{"compound": "In2AlPAs2", "space_group": "P1", "method": "PBEsol", "calculated width of the largest electronic gap close to E_F [eV]": 0.587, "calculated gap between the highest occupied and lowest unoccupied levels [eV]": 0.587}
{"compound": "C₄H₆Cl₄Cu₄N₄", "space_group": "P2₁/c", "method": "r2SCAN+rVV10", "H 1s orbital occupancy per atom": 0.6, "DOS-weighted average of E − E_VBM over occupied H 1s states [eV]": -6.15, "Cl 3p orbital occupancy per atom": 5.6, "DOS-weighted average of E − E_VBM over occupied Cl 3p states [eV]": -4.04}
{"compound": "LaHo3S6", "space_group": "P21/m", "method": "r2SCAN", "zz component of the La electric-field-gradient tensor in its principal axis system [×10²¹ V/m²]": -3.73, "asymmetry parameter η of the La EFG tensor": 0.40, "La quadrupolar coupling constant C_Q (absolute value) [MHz]": 18.6, "La NQR frequency ν_NQR (highest line) [MHz]": 3.92}
{"compound": "Y₄GeSb₂Te", "space_group": "P2/m", "method": "r2SCAN+rVV10", "wavelength at the reflectance minimum [nm]": 430, "reflectance R(λ_dip) [%]": 34}
{"compound": "HfCuGeAs", "space_group": "P4/nmm", "method": "r2SCAN", "wavelength at the reflectance minimum [nm]": 600, "reflectance R(λ_dip) [%]": 45}
{"compound": "Cs₅RbAu₆", "space_group": "Immm", "method": "r2SCAN", "formation energy relative to the convex hull [meV per atom]": 11, "energy of cohesion [eV per atom]": 2.41, "density ρ [g/cm³]": 6.98, "ΔE_f with SOC [eV per atom]": -0.287}
{"compound": "K₄VF₆", "space_group": "R3̄c", "method": "r2SCAN+U", "formation energy relative to the convex hull [meV per atom]": 6, "density ρ [g/cm³]": 2.90}
{"compound": "Mn₃O₅F", "space_group": "P1̄", "method": "HSE06", "calculated spin-resolved band gap (one channel) [eV]": 3.43}
{"compound": "(310) Li₈SrAl₄ surface", "space_group": "I4/mmm", "method": "r2SCAN", "surface energy [J/m^2]": 0.80}
{"compound": "NaCdGaF6", "space_group": "P-31c", "method": "r2SCAN", "volume per atom [A^3/atom]": 12.9}
{"compound": "InTiSe₂", "space_group": "R3m", "method": "r2SCAN", "d_NN(Ti–Se) [angstrom]": 2.56, "d_NN(In–Se) [angstrom]": 3.36}
{"compound": "PrBiCu₂O₂Se₂", "space_group": "P4mm", "method": "HSE06", "remark": "4f levels left out", "calculated E_gap [eV]": 1.14}
{"compound": "In₂Ga₃NAs₄", "space_group": "R3m", "system": "+1% (0001) biaxial strain", "method": "r2SCAN", "frequency of the lowest Γ-point optical mode (negative values denote imaginary frequencies) [cm^-1]": 37.18}
{"compound": "Li2Lu2Pd2SiGe", "space_group": "R3m", "system": "2 + 2 superlattice", "method": "TPSS", "hole eff. mass (directional harmonic avg.) [m₀]": 0.224}
{"compound": "SrLaPd₄Sn₂", "space_group": "P6̄m2", "method": "r2SCAN", "zz component of the Sr electric-field-gradient tensor in its principal axis system [×10²¹ V/m²]": -5.46, "asymmetry parameter η of the Sr EFG tensor": 0.00, "Sr quadrupolar coupling constant C_Q (absolute value) [MHz]": 40.3, "Sr NQR frequency ν_NQR (highest line) [MHz]": 6.71, "zz component of the La electric-field-gradient tensor in its principal axis system [×10²¹ V/m²]": -10.6, "asymmetry parameter η of the La EFG tensor": 0.00}
{"compound": "TiPt₁₂Ga₃", "space_group": "P4/mmm", "method": "r2SCAN", "stiffness coefficient c11 [GPa]": 335, "stiffness coefficient c12 [GPa]": 197, "stiffness coefficient c13 [GPa]": 195, "stiffness coefficient c33 [GPa]": 332, "stiffness coefficient c44 [GPa]": 95.7, "stiffness coefficient c66 [GPa]": 103}